{"formula": "MgTi3CN3", "sg": "Pm-3m", "xc": "r²SCAN", "magnetic moment [μB/formula unit]": 0.00}